DFT results

crystal  symmetry  case  functional  result
tetragonal Y₃Fe₄GaO₁₂  I4̄2d, tetragonal  -  r2SCAN+U shifted to the HSE06 gap  long-wavelength refractive index 2.05; ε_inf 4.20; index of refraction n for 589 nm light 2.11; Δn (long-wavelength limit) 0.004; optical birefringence at 589 nm 0.004; Abbe number V_d 23
InCrO4Cl  C2/m  -  r2SCAN shifted to the HSE06 gap  long-wavelength refractive index 1.99; ε_inf 3.97; index of refraction n for 589 nm light 2.08; Δn (long-wavelength limit) 0.037; optical birefringence at 589 nm 0.044; Abbe number V_d 15
trigonal Zn₂PdF₆  P3̄1m, trigonal  at 300 K  r²SCAN  a-axis lattice thermal conductivity of a single 100 nm grain 4.6 W/(m K); grain-interior phonon thermal conductivity parallel to b at 100 nm grain size 4.6 W/(m K); κ_L ∥ c (within one 100 nm grain) 3.9 W/(m K)
tetragonal Hf₃Pt₄Bi₂Sb₂  I4̄2m, tetragonal  positive charge carriers (holes)  HSE06 + SOC  max. power factor/τ (T = 300 K) 13 ×10¹⁰ W/(m K² s); max. power factor/τ (T = 600 K) 30 ×10¹⁰ W/(m K² s); max. power factor/τ (T = 900 K) 45 ×10¹⁰ W/(m K² s)
tetragonal Sc₃NiPt₂  P4/mmm, tetragonal  -  r²SCAN  per-atom electron population of the occupied Sc(3d) states 1.9; scandium 3d band centre (filled states only, Fermi level at zero) -2.76 eV; per-atom electron population of the occupied Ni(3d) states 8.9; nickel 3d band centre (filled states only, Fermi level at zero) -2.04 eV; per-atom electron population of the occupied Pt(5d) states 9.0; platinum 5d band centre (filled states only, Fermi level at zero) -3.88 eV
tetragonal RbK₂PdF₅  P4/mbm, tetragonal  -  r²SCAN  VB1–VB2 splitting 0.00 eV
monoclinic Y₂InSn  P2₁/m, monoclinic  -  r²SCAN  C46 15.1 GPa
SrLa2As3  P-3m1  -  r2SCAN+rVV10  nearest-neighbour bond length d(La–As) 3.03 angstrom; nearest-neighbour bond length d(Sr–As) 3.19 angstrom
HfZr2Sb3  Cmcm  -  r²SCAN  principal EFG component V_zz at the Hf site -3.84 ×10²¹ V/m²; η_Q(Hf) 0.04; unsigned quadrupole coupling constant (QCC) of Hf 313 MHz; highest ν_NQR(Hf) 67.0 MHz; principal EFG component V_zz at the Zr site 2.53 ×10²¹ V/m²; η_Q(Zr) 0.78
cubic Cs₂LiSb  F4̄3m, cubic  -  r²SCAN  volume per atom 39.2 Å³/atom
orthorhombic La₄PtSn₈  Pmm2, orthorhombic  -  r²SCAN  DOS(E_F) 0.36 per eV per atom
tetragonal ordered ZnS₀.₂₅Se₀.₇₅  I4̄2m, tetragonal  -  r²SCAN  lattice parameter a 5.596 angstrom; length of lattice vector c 11.19 angstrom; mass density 5.029 g cm⁻³; mean nearest-neighbour distance 2.386 angstrom; minimum distance from Se to its nearest neighbors 2.445 angstrom; d_max from Se to its first coordination shell 2.457 angstrom
CaMnTiN3  C2/m  -  r²SCAN  mass density 4.42 g cm⁻³; energy relative to competing phases 1 meV per atom; cohesive energy per atom 5.35 eV atom⁻¹
orthorhombic YTeO₃(NO₃)  Cmce, orthorhombic  -  r2SCAN+rVV10  average Bader volume of Y 12.3 Å3; average Bader volume of N 6.3 Å3; average Bader volume of Te 19.7 Å3; average Bader volume of O 14.9 Å3
orthorhombic FeCoRhIr  Pmmm, orthorhombic  -  r²SCAN  formation energy per atom -0.06 eV atom⁻¹
hexagonal Os₂B  P6₃/mmc, hexagonal  -  r²SCAN  volume per atom 11.6 Å³/atom